Within r²SCAN, WFeSi [F4̄3m, No. 216] is found to have a Fe–Si nearest-neighbor distance of 2.39 Å and a W–Fe nearest-neighbor distance of 2.39 Å.
Sc₂TiMnSi₂ [P4̄m2, No. 115] was studied in r²SCAN, where its Mn–Si nearest-neighbor distance equals 2.61 Å, its Ti–Si nearest-neighbor distance equals 2.61 Å and its Sc–Si nearest-neighbor distance equals 2.80 Å.
Within r²SCAN, YSc₂GaN [P4/mmm, No. 123] is found to have a Sc–N nearest-neighbor distance of 2.21 Å, an Y–N nearest-neighbor distance of 2.34 Å and an Y–Ga nearest-neighbor distance of 3.12 Å.
Within r²SCAN, Y₃Pt₂Sn₄ [C2/m, No. 12] is found to have a Pt–Sn nearest-neighbor distance of 2.61 Å, an Y–Pt nearest-neighbor distance of 2.93 Å and an Y–Sn nearest-neighbor distance of 3.12 Å.
SrNb₁₀SiO₁₉ [P6₃, No. 173] was studied in r²SCAN, where its Si–O nearest-neighbor distance equals 1.62 Å, its Nb–O nearest-neighbor distance equals 1.97 Å and its Sr–O nearest-neighbor distance equals 2.74 Å.
V₄P₃ [Cmcm, No. 63] was studied in r²SCAN, where its V–P nearest-neighbor distance equals 2.34 Å.
Within r²SCAN, PrNiGe₂ [Cmcm, No. 63] is found to have a Ni–Ge nearest-neighbor distance of 2.34 Å and a Pr–Ge nearest-neighbor distance of 3.18 Å.
Within r²SCAN, Sr₂Pd₃Ge [R3̄m, No. 166] is found to have a Pd–Ge nearest-neighbor distance of 2.70 Å and a Sr–Pd nearest-neighbor distance of 3.11 Å.
Within r2SCAN+rVV10, RbTl₂TaTe₄ [I222, No. 23] is found to have a Ta–Te nearest-neighbor distance of 2.61 Å, a Tl–Te nearest-neighbor distance of 3.19 Å and a Rb–Te nearest-neighbor distance of 3.87 Å.
Ca₂MgIn₅ [I4/mmm, No. 139] was studied in r²SCAN, where its Ca–In nearest-neighbor distance equals 3.29 Å, its nearest-neighbour In–In distance equals 3.29 Å and its Mg–In nearest-neighbor distance equals 3.29 Å.
Within r2SCAN+rVV10, Ba₄BiSbN [I4mm, No. 107] is found to have a Ba–N nearest-neighbor distance of 2.64 Å, a Ba–Sb nearest-neighbor distance of 3.54 Å and a Ba–Bi nearest-neighbor distance of 3.57 Å.
Within r²SCAN, Er₃Ga₂ [I4/mcm, No. 140] is found to have a nearest-neighbour Ga–Ga distance of 2.75 Å and an Er–Ga nearest-neighbor distance of 2.87 Å.